According to r2SCAN meta-GGA, LiGaAs₂O₇ [C2, No. 5] has a DOS effective mass m_d* of the conduction band of 0.39 m_0, a N_C (300 K) of 6.2e+18 per cm³, an energy separation between the two lowest conduction bands of 3.55 eV, an effective mass of a hole (m*_h) of 3.9 m_0, a density of states effective mass of holes of 5.5 m_0 and an effective density of states at the valence band edge at 300 K of 3.3e+20 per cm³. At the r²SCAN+U level, Li₂AgCrF₈ [Cmmm, No. 65] shows a DOS effective mass m_d* of the conduction band of 17 m_0, a N_C (300 K) of 1.8e+21 per cm³, a gap to the next-higher conduction band in the same spin channel of 0.60 eV, an effective mass of a hole (m*_h) of 2.4 m_0, a density of states effective mass of holes of 5.6 m_0 and an effective density of states at the valence band edge at 300 K of 3.3e+20 per cm³. At the r2SCAN meta-GGA level, NaBaAsO₄ [P3m1, No. 156] shows a DOS effective mass m_d* of the conduction band of 0.45 m_0, a N_C (300 K) of 7.6e+18 per cm³, an energy separation between the two lowest conduction bands of 1.81 eV, an effective mass of a hole (m*_h) of 2.9 m_0, a density of states effective mass of holes of 4.6 m_0 and an effective density of states at the valence band edge at 300 K of 2.5e+20 per cm³. According to r²SCAN+rVV10, TlPdH₂Cl₈ [P1̄, No. 2] has a DOS effective mass m_d* of the conduction band of 9.6 m_0, a N_C (300 K) of 7.5e+20 per cm³, a gap to the next-higher conduction band in the same spin channel of 0.00 eV, a density of states effective mass of holes of 17 m_0, an effective density of states at the valence band edge at 300 K of 1.8e+21 per cm³ and an energy offset ΔE to the next same-spin valence band of 0.49 eV. According to r²SCAN+rVV10, Cs₂NpPu₂Se₆ [C2/m, No. 12] has a DOS effective mass m_d* of the conduction band of 8.9 m_0, a N_C (300 K) of 6.6e+20 per cm³, a gap to the next-higher conduction band in the same spin channel of 0.01 eV, an energy offset to the CBM of the other spin channel of 0.96 eV, an effective mass of a hole (m*_h) of 32 m_0 and a density of states effective mass of holes of 14 m_0. At the r2SCAN meta-GGA level, NaU₃O₅S₃ [P6̄2m, No. 189] shows a DOS effective mass m_d* of the conduction band of 3.3 m_0, a N_C (300 K) of 1.5e+20 per cm³, a gap to the next-higher conduction band in the same spin channel of 0.04 eV, an effective mass of a hole (m*_h) of 11 m_0, a density of states effective mass of holes of 9.6 m_0 and an effective density of states at the valence band edge at 300 K of 7.5e+20 per cm³. According to r2SCAN meta-GGA, ZnBe₂S₃ [Fdd2, No. 43] has a DOS effective mass m_d* of the conduction band of 0.44 m_0, a N_C (300 K) of 7.3e+18 per cm³, an energy separation between the two lowest conduction bands of 0.94 eV, an effective mass of a hole (m*_h) of 0.78 m_0, a density of states effective mass of holes of 1.6 m_0 and an effective density of states at the valence band edge at 300 K of 5e+19 per cm³. According to r2SCAN meta-GGA, RbAg₃Cd₄F₁₂ [Im3̄, No. 204] has a DOS effective mass m_d* of the conduction band of 0.46 m_0, a N_C (300 K) of 7.9e+18 per cm³, an energy separation between the two lowest conduction bands of 3.82 eV, an effective mass of a hole (m*_h) of 31 m_0, a density of states effective mass of holes of 24 m_0 and an effective density of states at the valence band edge at 300 K of 3e+21 per cm³. At the r²SCAN+rVV10 level, Li2ThTe3 [C2/m] shows a DOS effective mass m_d* of the conduction band of 0.81 m_0, a N_C (300 K) of 1.8e+19 per cm³, an energy separation between the two lowest conduction bands of 0.36 eV, an effective mass of a hole (m*_h) of 0.87 m_0, a density of states effective mass of holes of 1.9 m_0 and an effective density of states at the valence band edge at 300 K of 6.4e+19 per cm³. At the r²SCAN+rVV10 level, Na₂SrHgBr₆ [R3, No. 146] shows a DOS effective mass m_d* of the conduction band of 0.68 m_0, a N_C (300 K) of 1.4e+19 per cm³, an energy separation between the two lowest conduction bands of 3.03 eV, an effective mass of a hole (m*_h) of 7.7 m_0, a density of states effective mass of holes of 17 m_0 and an effective density of states at the valence band edge at 300 K of 1.7e+21 per cm³. At the r2SCAN meta-GGA level, Tl2PdF4 [C2/m] shows a DOS effective mass m_d* of the conduction band of 6.8 m_0, a N_C (300 K) of 4.5e+20 per cm³, an energy separation between the two lowest conduction bands of 1.87 eV, an effective mass of a hole (m*_h) of 1.6 m_0, a density of states effective mass of holes of 1.6 m_0 and an effective density of states at the valence band edge at 300 K of 5e+19 per cm³. At the r2SCAN meta-GGA level, zinc-blende CdS shows a DOS effective mass m_d* of the conduction band of 0.16 m_0, a N_C (300 K) of 1.6e+18 per cm³, an effective mass of a hole (m*_h) of 0.88 m_0, a density of states effective mass of holes of 2.4 m_0, an effective density of states at the valence band edge at 300 K of 9.1e+19 per cm³ and a ΔE(VB1–VB2) of 0.00 eV. In experiments on CdS (phase not stated), the hole mass is 0.81 m_e (1.7 K, cyclotron resonance). According to r²SCAN+U, Li₇UO₆ [R3, No. 146] has a DOS effective mass m_d* of the conduction band of 2.4 m_0, a N_C (300 K) of 9.4e+19 per cm³, a gap to the next-higher conduction band in the same spin channel of 0.10 eV, an energy offset to the CBM of the other spin channel of 0.11 eV, a density of states effective mass of holes of 26 m_0 and an effective density of states at the valence band edge at 300 K of 3.4e+21 per cm³. At the r²SCAN+rVV10 level, NH4Sm(C2O4)(SO4)·H2O [P21/c] shows a DOS effective mass m_d* of the conduction band of 4.2 m_0, a N_C (300 K) of 2.2e+20 per cm³, an energy separation between the two lowest conduction bands of 0.00 eV, an effective mass of a hole (m*_h) of 19 m_0, a density of states effective mass of holes of 16 m_0 and an effective density of states at the valence band edge at 300 K of 1.7e+21 per cm³. At the r2SCAN meta-GGA level, Sm₂PdO₄ [Cmce, No. 64] shows a DOS effective mass m_d* of the conduction band of 4.1 m_0, a N_C (300 K) of 2.1e+20 per cm³, an energy separation between the two lowest conduction bands of 3.09 eV, an effective mass of a hole (m*_h) of 2.1 m_0, a density of states effective mass of holes of 13 m_0 and an effective density of states at the valence band edge at 300 K of 1.2e+21 per cm³. According to r²SCAN+U, 6H-perovskite Ba₃NiRu₂O₉ has a DOS effective mass m_d* of the conduction band of 7.5 m_0, a N_C (300 K) of 5.2e+20 per cm³, a gap to the next-higher conduction band in the same spin channel of 0.00 eV, an effective mass of a hole (m*_h) of 6.3 m_0, a density of states effective mass of holes of 10 m_0 and an effective density of states at the valence band edge at 300 K of 8.1e+20 per cm³. At the r2SCAN meta-GGA level, Cu₂ZrS₃ [C2/m, No. 12] shows a DOS effective mass m_d* of the conduction band of 1.0 m_0, a N_C (300 K) of 2.7e+19 per cm³, an energy separation between the two lowest conduction bands of 0.63 eV, an effective mass of a hole (m*_h) of 1.5 m_0, a density of states effective mass of holes of 3.4 m_0 and an effective density of states at the valence band edge at 300 K of 1.6e+20 per cm³. At the r²SCAN+rVV10 level, Ba₂CaBi₂ [Cmc2₁, No. 36] shows a DOS effective mass m_d* of the conduction band of 0.44 m_0, a N_C (300 K) of 7.3e+18 per cm³, an energy separation between the two lowest conduction bands of 0.57 eV, an effective mass of a hole (m*_h) of 0.97 m_0, a density of states effective mass of holes of 1.1 m_0 and an effective density of states at the valence band edge at 300 K of 2.8e+19 per cm³. At the r²SCAN+rVV10 level, C8H20Br2N2 [P21/c] shows a DOS effective mass m_d* of the conduction band of 1.6 m_0, a N_C (300 K) of 5e+19 per cm³, an energy separation between the two lowest conduction bands of 0.06 eV, an effective mass of a hole (m*_h) of 4.6 m_0, a density of states effective mass of holes of 5.8 m_0 and an effective density of states at the valence band edge at 300 K of 3.5e+20 per cm³. At the r2SCAN meta-GGA level, RbTlMo₂O₈ [P3̄m1, No. 164] shows a DOS effective mass m_d* of the conduction band of 17 m_0, a N_C (300 K) of 1.7e+21 per cm³, an energy separation between the two lowest conduction bands of 1.14 eV, an effective mass of a hole (m*_h) of 4.6 m_0, a density of states effective mass of holes of 14 m_0 and an effective density of states at the valence band edge at 300 K of 1.3e+21 per cm³. At the r2SCAN meta-GGA level, Rb₃Li₂RhF₉ [P3̄m1, No. 164] shows a DOS effective mass m_d* of the conduction band of 7.3 m_0, a N_C (300 K) of 4.9e+20 per cm³, a gap to the next-higher conduction band in the same spin channel of 2.47 eV, an energy offset to the CBM of the other spin channel of 2.30 eV, an effective mass of a hole (m*_h) of 29 m_0 and a density of states effective mass of holes of 16 m_0. At the r²SCAN+rVV10 level, RbCmPo₂ [R3̄m, No. 166] shows a DOS effective mass m_d* of the conduction band of 1.7 m_0, a N_C (300 K) of 5.6e+19 per cm³, a gap to the next-higher conduction band in the same spin channel of 0.02 eV, an effective mass of a hole (m*_h) of 0.54 m_0, a density of states effective mass of holes of 0.82 m_0 and an effective density of states at the valence band edge at 300 K of 1.8e+19 per cm³. According to r2SCAN meta-GGA, GdAg₂InO₄ [P3̄m1, No. 164] has a DOS effective mass m_d* of the conduction band of 0.40 m_0, a N_C (300 K) of 6.4e+18 per cm³, a gap to the next-higher conduction band in the same spin channel of 2.23 eV, an effective mass of a hole (m*_h) of 1.7 m_0, a density of states effective mass of holes of 8.4 m_0 and an effective density of states at the valence band edge at 300 K of 6.1e+20 per cm³. According to r²SCAN+rVV10, NaBiMgCl₆ [P3̄1c, No. 163] has a DOS effective mass m_d* of the conduction band of 1.9 m_0, a N_C (300 K) of 6.5e+19 per cm³, an energy separation between the two lowest conduction bands of 0.00 eV, an effective mass of a hole (m*_h) of 4.5 m_0, a density of states effective mass of holes of 12 m_0 and an effective density of states at the valence band edge at 300 K of 1.1e+21 per cm³.